alpha-quartz germanium(IV) oxide, free holes
functional: r2SCAN+SOC
remark: The holes are so heavy that they may hop rather than move in bands, which the calculation assumes
Seebeck coefficient at 300 K (doping 1e+18 per cm³): 840 μV/K
Seebeck coefficient at 300 K (doping 1e+19 per cm³): 641 μV/K
Seebeck coefficient at 300 K (doping 1e+20 per cm³): 443 μV/K
Seebeck coefficient at 300 K (doping 1e+21 per cm³): 243 μV/K

orthorhombic InO₃Sb (Pna2₁)
functional: DFT (PBEsol)
mean electronic relative permittivity: 4.304
long-wavelength refractive index (mean over directions): 2.075